Simulation summary

[DFT-r2SCAN] lithium magnesium oxide Li4Mg5O7 [No. 164]: elongation of the equilibrium shape = 1
[r²SCAN+rVV10] wurtzite-stannite ZnCu2SiSe4: density = 5.34 g/cm³, energy above competing phases = 2 meV/atom, cohesive energy = 3.67 eV/atom [lab value: density 5.25 g/cm³ (orthorhombic wurtz-stannite, calculated from X-ray cell)]
[VASP (PBEsol with hybrid band edges)] Li-doped (10^18 cm⁻³) CuI alloyed with 25% CuBr and grown at 350 °C with an anion share of 1: log10 of the holes per cm³ = 19.11, acceptor level = 0.172 eV
[DFT-r2SCAN] rhombohedral Al4C3, under uniaxial strain of +2.4% in the [0001] direction: calculated smallest direct gap = 2.390 eV
[DFT-PBEsol] anti-CdI2-type Ta2C (remark: doubtful): mean Fermi velocity = 4.029 10⁵ m/s, Drude plasma energy (mean over directions) = 3.424 eV, Drude plasma energy (in the basal plane) = 3.312 eV, Drude plasma energy (along c) = 3.638 eV
[isotropic Eliashberg theory in PBEsol] copper zirconium selenide Cu3ZrSe4 [No. 215]: superconducting temperature by isotropic Eliashberg theory = 0.1 K
[DFT-PBEsol] lucabindiite (KAs4O6Cl): lowest optical phonon at the zone centre (negative if imaginary) = 11.55 cm⁻¹
[rev-vdW-DF2] Ge2SbBiSe5, 2D slab, 2L, parallel, top-layer Se over bottom-layer Sb: calculated smallest direct gap = 0.409 eV
[DFT-PBEsol] beta-MoB2 [No. 166], +1.5% (0001) biaxial strain, out-of-plane dimension fixed: resistivity at 300 K = 10 μΩ cm [lab value: unstrained MoB2 (hexagonal, P6/mmm): resistivity 45 μΩ cm]
[DFT-r2SCAN] zinc beryllium selenide Zn3BeSe4 [No. 215]: electronic permittivity = 6.17
[DFT-PBEsol] titanium tantalum germanide TiTaGe2 [No. 47]: density = 9.798 g/cm³, mean distance to the nearest neighbour = 2.755 Å, lattice constant a = 3.350 Å, lattice constant b = 3.371 Å, lattice constant c = 5.614 Å, mean distance from the Ge site to its 12 nearest neighbours = 2.866 Å
[PBEsol+DMFT at 600 K with a fixed double counting, paramagnetic] chromium iron gallium silicide Cr4FeGaSi2 [No. 140], double counting: fixed, kelvin: 600: paramagnet's gap by DMFT = 0.0 eV, mass enhancement by DMFT = 1.9, electronic heat capacity coefficient γ by DMFT, per formula unit = 67.5 mJ/(mol K²), paramagnet's largest lasting local moment along one axis by DMFT = 1.1 μB, largest instantaneous local moment along one axis by DMFT = 2.02 μB
[DFT-r2SCAN] Ga5Sm3SiO14 [No. 143]: formation energy = -2.8 eV per atom
[revTPSS] face-centered cubic Ir: density of states within about 0.2 eV of the Fermi level = 0.888 states/eV per atom, mean Fermi velocity = 8.047 10⁵ m/s
[HSE06 with spin-orbit coupling] potassium palladium arsenide K2PdAs2 [No. 63]: excess of the least direct gap over the band gap by HSE06 with spin-orbit coupling = 0.08 eV, narrowing of HSE06's band gap by spin-orbit coupling = 0.01 eV
[DFT-r2SCAN] Bi2LaO4Cl [No. 123]: density = 7.62 g/cm³, energy above competing phases = -55 meV/atom, cohesive energy = 4.82 eV/atom
[the Wannier-Mott model (on r²SCAN's masses and permittivity)] CdLi2SiTe4 [No. 121]: radius of the exciton by the Wannier-Mott model = 16.4 Å, binding energy of the exciton by the Wannier-Mott model = 0.069 eV
[DFT-PBE] D022 VAl3 [I4/mmm]: density of states within about 0.2 eV of the Fermi level = 0.206 states/eV per atom, mean Fermi velocity = 2.123 10⁵ m/s
[DFT-r2SCAN] GdCo2Ni4Si4 [Amm2]: bulk modulus = 183 GPa
[DFT-r2SCAN] erbium aluminum carbide ErAl3C3 [No. 62]: shear modulus = 148.6 GPa, Young's modulus = 346 GPa
[PET-OMAD-S (machine-learned potential)] RbKTe [F-43m]: bulk modulus = 12 GPa
[optB88-vdW] CdSiSeTe2 [No. 160], 2D slab, 2L: cleavage energy = 0.4 J/m²
[r²SCAN+U] sodium tungsten oxide Na2W2O7 [No. 5]: formation energy = -2.2 eV per atom [lab value: Na2W2O7 (Cmce): formation enthalpy -2.266 eV/atom (298 K)]
[DFT-PBE] Ga5N2PSbAs [Cm]: density = 5.397 g/cm³, mean distance to the nearest neighbour = 2.159 Å, lattice constant a = 19.49 Å, lattice constant b = 3.704 Å, lattice constant c = 5.352 Å, β of the conventional cell = 105.7 °